When Cl6 Cs1 Na1 Pa1 in P-31c is calculated with r2SCAN+rVV10, the Bader volume averaged over Cs sites is 39.3 Å^3, the Bader volume averaged over Na sites is 9.1 Å^3, the Bader volume averaged over Pa sites is 19.7 Å^3 and the Bader volume averaged over Cl sites is 36.4 Å^3.
We ran hybrid DFT (HSE06) on a (11-20)-oriented surface of B12 Ba1 H12 in P31c (half a plane of H termination above half a plane of H, half a plane of H, B, H, B, B, half a plane of H and B, from the bulk band edges) and found that its E_vac − E_CBM is 1.46 eV.
We ran DFT (r2SCAN) on CaAl2Si6O16·5H2O in P2_1 and found that its H–O nearest-neighbor distance is 0.97 angstrom, its Si–O nearest-neighbor distance is 1.59 angstrom, its Al–O nearest-neighbor distance is 1.74 angstrom and its Ca–O nearest-neighbor distance is 2.34 angstrom.
When Br4 Tc1 in P2/c is calculated with r2SCAN+rVV10, the formation energy per atom is -0.57 eV atom⁻¹.
When Na2 O4 W1 in Fd-3m is calculated with hybrid DFT (HSE06), the calculated bandgap energy is 6.68 eV.
When Cu2 K1 Na1 Se2 in P-3m1 (-1% biaxial strain in the (0001) plane) is calculated with PET-OMAD-S+D3(BJ) (machine-learned potential), the wavenumber of the lowest-lying optical phonon at the Brillouin zone centre (negative if imaginary) is 60.77 cm⁻¹.
We ran DFT (r2SCAN) on Mg4 Pt15 Zr1 in P4/mmm and found that its plasma frequency is 4.70 eV, its √⟨v_F²⟩ is 3.99 ×10⁵ m/s, its product of resistivity and mean free path is 10.1 ×10⁻¹⁶ Ω m², its smallest intraband plasma frequency is 3.64 eV, its maximum Drude plasma frequency is 5.15 eV and its ρλ product along the best axis is 8.35 ×10⁻¹⁶ Ω m².
We ran r2SCAN+rVV10 with HSE06 band edges on P63/mmc NiAs(10-10) on Fm-3m CaS(100) (remark: this method failed a lab check: a barrier's change between two metals on one substrate) and found that its Φ_Bn is 2.09 eV and its Φ_Bp is 1.31 eV.
When CdI2-type MgI2 is calculated with MPB, on r2SCAN with the gap of HSE06, the smallest centre-to-centre separation of a waveguide pair at λ = 1310 nm is 1898 nm.
We ran DFT (r2SCAN) on Cr4 Cu2 Mg1 S8 in R-3m and found that its band gap pressure coefficient is 19.1 meV/GPa, its calculated V(dE_g/dV) is -1.84 eV, its slope of ln(magnetic moment) vs. ln(volume) is 0.45 and its K is 96.6 GPa.
When Mo1 P1 in P6_3/mmc (-1% biaxial strain in the (0001) plane) is calculated with DFT (PBEsol), the wavenumber of the lowest-lying optical phonon at the Brillouin zone centre (negative if imaginary) is 175.9 cm⁻¹.
We ran DFT (r2SCAN) on Cd3IrO6 in R-3 and found that its volumetric mass density is 7.78 g cm⁻³, its decomposition energy (negative if stable) is 30 meV atom⁻¹ and its E_coh is 3.79 eV atom⁻¹.
We ran DFT (r2SCAN) on Al1 Ru2 Sc8 in Imm2 and found that its C_abs/V of a small sphere in water (400–700 nm) is 14 μm²/μm³ and its C_abs/V of a small sphere in water (700–1350 nm) is 5.2 μm²/μm³.
We ran hybrid DFT (HSE06) on Al2 O3 in P1 and found that its calculated bandgap energy is 6.13 eV. Measurements on Al2 O3 (α, R-3c) find a band gap of 8.7 eV (single crystal).
When Mn1 Te3 V2 in P6_3/mcm is calculated with DFT (r2SCAN), the net magnetization is 0.00 Bohr magnetons per atom.
We ran DFT (r2SCAN) on Ge4 Li2 O9 in Pca2_1 and found that its Ge 4s PDOS per atom integrated over occupied states is 0.6, its DOS-weighted average of E − E_VBM over occupied Ge 4s states is -7.55 eV, its Ge 4p PDOS per atom integrated over occupied states is 1.0, its DOS-weighted average of E − E_VBM over occupied Ge 4p states is -4.35 eV, its O 2p PDOS per atom integrated over occupied states is 5.1 and its DOS-weighted average of E − E_VBM over occupied O 2p states is -2.49 eV.
We ran DFT (r2SCAN) on MgIn2 in Immm and found that its compression modulus is 46 GPa.
When Ga2 La3 Zn3 in Cmcm is calculated with DFT (r2SCAN) (remark: metallic, and in good metals electrons carry most of the heat), the K/G is 1.73, the longitudinal sound velocity is 3.81 km s⁻¹, the shear sound velocity is 2.18 km s⁻¹, the Debye sound velocity v_D is 2.42 km s⁻¹, the θ_Debye is 251 K and the lower limit of lattice thermal conductivity is 0.55 W/mK.
When Pm-3m PaIr3(100) on P4/nmm LaOF(001) is calculated with r2SCAN+rVV10, the minimum atom–atom distance between film and substrate is 2.24 angstrom and the interfacial dipole is -0.59 eV.
When Ca1 Si6 Y2 in P6/mmm is calculated with DFT (r2SCAN), the main component V_zz of the EFG tensor at Si is -1.93 ×10²¹ V/m² and the EFG asymmetry parameter η at the Si site is 0.17.
We ran hybrid DFT (HSE06) on O 1s core-level photoemission in Mg2 O3 Zn1 in P-3m1 and found that its core-level binding energy referenced to the VBM is 526.84 eV.
When Ag3BiSe4 in I-42m is calculated with DFT (r2SCAN), the relative increase in electrical resistivity with temperature at room temperature is 0.34 % per K, the electrical resistivity at 77 K is 30 uOhm cm, the 8 nm wire resistivity at room temperature along the best of three axes is 160 uOhm cm, the current-weighted average electron MFP ⟨ℓ⟩ at room temperature is 2.9 nm, the transport relaxation time τ_tr (Drude model, 300 K) is 8.1 fs and the electronic thermal conductivity from the Wiedemann–Franz law at room temperature is 5.4 W/mK.
When Cu diffusing interstitially in Mg1 O1 (1+ charge state) is calculated with DFT (r2SCAN), the ΔE_m for 3D migration is 0.19 eV.
We ran DFT (r2SCAN) on a (1 0 0)-oriented surface of Co1 Ni1 Pd1 in C2/m (10.6 Å film) and found that its work function is 4.58 eV.